LaCoB5O10 (P21/c) | r2SCAN+U | net spin moment: 0.18 μ_B/atom
Co₃Ge₂ (R3̄m) | DFT (r2SCAN) | net spin moment: 0.00 μ_B/atom
Li₄Au₂InSn (P4/mmm) | DFT (r2SCAN) | net spin moment: 0.00 μ_B/atom
LiPaAsO (P4/nmm) | DFT (r2SCAN) | net spin moment: 0.25 μ_B/atom